First-principles data

formula; space group; theory; result
Cd₅OS₄; #36; r2SCAN+rVV10; "cell volume 911.6 Å³; number of formula units Z 4"
AlGaIn₂P₂As₂; #6; PBE; "conventional cell volume 199.2 Å³; number of formula units Z 1"
W3Mo; Immm; PET-MAD-S 1.6 (machine-learned potential); "conventional cell volume 127.0 Å³; number of atoms in the cell 8; volume per atom 15.88 Å³"
RuIr₃; #221; PET-OMat-S (machine-learned potential); "unit cell volume (4 atoms) 57.20 Å³; volume per atom 14.30 Å³"
MnLa₄Si₃O₁₃; #173; r2SCAN+U; volume of the unit cell (42 atoms) 561.1 Å³
WBi₆O₁₂; #148; r2SCAN; cell volume (hexagonal axes, Z = 3) 883.5 Å³
V₄CaCs₂O₁₂; #123; TPSS; "cell volume V 345.9 Å³; number of atoms in the cell 19"
Zn₂AsBr; #160; AM05; cell volume V (hexagonal axes, 12 atoms) 316.9 Å³